Compound & Space group & Case & Method & Remark & Total magnetic moment per atom [μB/atom] \\
\hline
monoclinic CsLaCoCl$_{6}$ & #5 & - & r2SCAN+U+rVV10 & - & 0.3 \\
NiIr & Pmma & - & r2SCAN & - & 0.0 \\
Yb2Ni21B6 & Fm-3m & - & r2SCAN & - & 0.1 \\
tetragonal Ti$_{2}$FeIr$_{2}$PdAl$_{2}$ & #115 & (001)-plane biaxial strain: +2%, cell clamped out of plane & MN15-L & doubtful & 0.1 \\
orthorhombic Sr$_{4}$Fe$_{4}$O$_{11}$ & #65 & - & r2SCAN+U & - & 0.0 \\
rhombohedral Ba$_{4}$ZnIr$_{3}$O$_{12}$ & #166 & - & r2SCAN & - & 0.0 \\
monoclinic Rb$_{3}$Ce$_{2}$HfSe$_{6}$ & #12 & - & r2SCAN+rVV10 & - & 0.0 \\
orthorhombic LaCo$_{6}$Ga$_{6}$ & #71 & - & r2SCAN & - & 0.8 \\